Computed values

When Na3Sr2TaO6 (C2/m) is calculated with DFT (r2SCAN), the magnetic moment is 0.00 μB/formula unit.
We ran DFT (r2SCAN) on rhombohedral Hf₄NaP₅ (R3̄m, rhombohedral) and found that its magnetic moment is 0.00 μB/formula unit.
When trigonal VNbRb₂H₆ (P3̄m1, trigonal) is calculated with r2SCAN+rVV10, the magnetic moment is 0.00 μB/formula unit.
When V15CoC8 (Cm) is calculated with DFT (r2SCAN) (remark: the magnetic order is undecided), the magnetic moment is 1.24 μB/formula unit.
We ran DFT (r2SCAN) on Ni3Pd2Ga10 (R-3m) and found that its magnetic moment is 0.00 μB/formula unit.
When Pd4Tl (I4/m) is calculated with DFT (r2SCAN), the magnetic moment is 0.00 μB/formula unit.
We ran r2SCAN+rVV10 on monoclinic MgY₂Se₄ (P2/m, monoclinic) and found that its magnetic moment is 0.00 μB/formula unit.
We ran DFT (r2SCAN) on SrPb2Sn (P4/mmm) and found that its magnetic moment is 0.00 μB/formula unit.
When La2O2Te (I4/mmm) is calculated with DFT (r2SCAN), the magnetic moment is 0.00 μB/formula unit.
When orthorhombic IrNb (Pmma, orthorhombic) is calculated with DFT (r2SCAN), the magnetic moment is 0.00 μB/formula unit.
When tetragonal Fe₂La₃Ge₂N₃ (I4/mmm, tetragonal) is calculated with DFT (r2SCAN), the magnetic moment is 4.41 μB/formula unit.
We ran r2SCAN+rVV10 on PdPt3S4 (P42/m) and found that its magnetic moment is 0.00 μB/formula unit.
We ran DFT (r2SCAN) on trigonal Pd₆CsB₂ (P3̄1m, trigonal) and found that its magnetic moment is 0.00 μB/formula unit.
When Co2NiZnN (P4/mmm) is calculated with hybrid DFT (HSE06), the magnetic moment is 3.19 μB/formula unit.
When Li2In2SiS6 (Cc) is calculated with DFT (r2SCAN), the magnetic moment is 0.00 μB/formula unit.
We ran optB88-vdW on Heusler Co2FeGe (Fm-3m) and found that its magnetic moment is 5.55 μB/formula unit.
When cubic ZnNi₇ (Fm3̄m, cubic) is calculated with DFT (r2SCAN) (remark: doubtful), the magnetic moment is 4.24 μB/formula unit.
When trigonal manganese telluride (P3̄m1, trigonal) is calculated with r2SCAN+rVV10, the magnetic moment is 0.00 μB/formula unit.
When tetragonal AlGaMn (P4/mmm, tetragonal) is calculated with DFT (r2SCAN), the magnetic moment is 0.00 μB/formula unit.
When monoclinic VTe₃ (P2₁/m, monoclinic) is calculated with optPBE-vdW (remark: other calculations of this phase find no net moment), the magnetic moment is 0.61 μB/formula unit.
When AuFe (R-3m) is calculated with SCAN (remark: another spin order may be lower), the magnetic moment is 3.08 μB/formula unit.
We ran DFT (r2SCAN) on U2Zr7C5N4 (Immm) and found that its magnetic moment is 0.00 μB/formula unit.
We ran DFT (r2SCAN) on K2Cu3Zn(PO4)3F (P21/m) and found that its magnetic moment is 0.00 μB/formula unit.
When tetragonal Ni₁₁Mg (P4/mmm, tetragonal) is calculated with DFT (r2SCAN), the magnetic moment is 7.30 μB/formula unit.